Calculations on BaCo2(PO4)2(01-12) (space group No. 148) (terminated by O over Co, from the bulk band edges) with r²SCAN+U yield a CBM depth below vacuum of 3.22 eV.
Calculations on CdZnSe2(11-20) (space group No. 156) (terminated by CdZnSe2 over CdZnSe2, from the bulk band edges) with DFT-HSE06 yield a CBM depth below vacuum of 4.33 eV.
Calculations on perovskite gadolinium orthogallate(100) (terminated by 2 O over Gd, from the bulk band edges) with DFT-HSE06 yield a CBM depth below vacuum of 1.98 eV.
With r²SCAN+U, we obtain for orthorhombic yttrium orthochromite(001) (terminated by 2 O over O, from the bulk band edges) a CBM depth below vacuum of 2.25 eV.
Calculations on the (010) surface of CsHgBrI2 (space group P21/m) (13.4 Å film) with DFT-PBEsol yield a CBM depth below vacuum of 3.75 eV.
Calculations on the (010) surface of BaCu2SnSeS3 (space group P1) (ending in half a plane of Ba over Se, from the bulk band edges) with r²SCAN+rVV10 yield a CBM depth below vacuum of 2.50 eV.
Calculations on a 2D sheet of mercury(II) selenide with DFT-HSE06 yield a CBM depth below vacuum of 3.81 eV.
Calculations on Mg3NiO4(100) (space group No. 221) (terminated by MgNiO2 over Mg2O2, from the bulk band edges) with DFT-HSE06 yield a CBM depth below vacuum of 0.89 eV.
With DFT-HSE06, we obtain for the (010) surface of Ag3NbSe2S2 (space group Cmm2) (ending in half a plane of Ag over S, from the bulk band edges) a CBM depth below vacuum of 2.92 eV.
Calculations on the (100) surface of KBiO2 (space group C2/c) (12.8 Å film) with DFT-r2SCAN yield a CBM depth below vacuum of 3.06 eV.
Calculations on the (101) surface of Cu2InAlTe4 (space group I-4) (ending in Cu over Te, from the bulk band edges) with DFT-HSE06 yield a CBM depth below vacuum of 3.75 eV.
Calculations on Ba2CaUO6(001) (space group No. 14) (terminated by O over 2 Ba, from the bulk band edges) with DFT-r2SCAN yield a CBM depth below vacuum of 1.70 eV.
Calculations on AgHg2AlSe4(001) (space group No. 121) (terminated by half a layer of Hg over 2 Se, from the bulk band edges) with DFT-HSE06 yield a CBM depth below vacuum of 4.85 eV.
Calculations on a 2D sheet of Pt2S3Se (space group No. 11) (layer count 1) with rev-vdW-DF2 yield a CBM depth below vacuum of 4.75 eV.
With DFT-HSE06, we obtain for BiAsS3(001) (space group No. 62) (film thickness 6.5 Å) a CBM depth below vacuum of 4.53 eV.
Calculations on In5AlAs6(10-10) (space group No. 157) (film thickness 12.7 Å) with r²SCAN+D3(BJ) yield a CBM depth below vacuum of 3.95 eV.
Calculations on the (20-1) surface of K2MoO3S (space group C2/m) (ending in K over KOS, from the bulk band edges) with DFT-HSE06 yield a CBM depth below vacuum of 1.29 eV.
With DFT-r2SCAN, we obtain for MgZnO2(11-20) (space group No. 156) (terminated by MgZnO2 over MgZnO2, from the bulk band edges) a CBM depth below vacuum of 3.46 eV.
Calculations on ZnMnS2(10-10) (space group No. 156) (terminated by ZnS over MnS, from the bulk band edges) with DFT-HSE06 yield a CBM depth below vacuum of 3.46 eV.
Calculations on MgB2C2(001) (space group No. 58) (film thickness 9.7 Å) with mBEEF yield a CBM depth below vacuum of 3.56 eV.
Calculations on chromium(IV) fluoride(100) (space group No. 15) (terminated by F over F and CrF, from the bulk band edges) with DFT-HSE06 yield a CBM depth below vacuum of 7.62 eV.
With r²SCAN+rVV10, we obtain for Ag2HgSiSe4(103) (space group No. 121) (terminated by Ag over Se, from the bulk band edges) a CBM depth below vacuum of 5.22 eV.
With DFT-r2SCAN, we obtain for the (010) surface of CsHS2O7 (space group P-1) (7.6 Å film) a CBM depth below vacuum of 1.88 eV.
With DFT-HSE06, we obtain for SrCuInSe3(010) (space group No. 11) (film thickness 8.1 Å) a CBM depth below vacuum of 3.47 eV.
Calculations on Ba5In4Te4S7(010) (space group No. 44) (terminated by Te over In, from the bulk band edges) with r²SCAN+rVV10 yield a CBM depth below vacuum of 3.81 eV.
With DFT-r2SCAN, we obtain for half-Heusler ScAuSn(110) (space group No. 216) (terminated by ScAuSn over ScAuSn, from the bulk band edges) a CBM depth below vacuum of 4.08 eV.
With DFT-HSE06, we obtain for the (101) surface of Sr3AlO4F (space group I4/mcm) (ending in half a plane of O2F over Sr, O, SrAl, O, Sr, O2F and Sr, from the bulk band edges) a CBM depth below vacuum of 0.06 eV.
With DFT-r2SCAN, we obtain for ZrNbO4(010) (space group No. 12) (terminated by ZrNbO4 over ZrNbO4, from the bulk band edges) a CBM depth below vacuum of 3.73 eV.
Calculations on RbY3F10(111) (space group No. 225) (terminated by 3 F over 3 F and RbY3, from the bulk band edges) with DFT-r2SCAN yield a CBM depth below vacuum of 1.04 eV.
Calculations on the (001) surface of Cu2Ga2TeS3 (space group C2) (ending in S over Ga, from the bulk band edges) with DFT-HSE06 yield a CBM depth below vacuum of 4.24 eV.
With DFT-HSE06, we obtain for La5CuTi2O7S5(101) (space group No. 62) (terminated by S (out of LaS) over La (out of LaS) and OS, from the bulk band edges) a CBM depth below vacuum of 3.04 eV.
With DFT-HSE06, we obtain for GaAl4P5(010) (space group No. 44) (terminated by AlP over AlP and GaP, from the bulk band edges) a CBM depth below vacuum of 3.84 eV.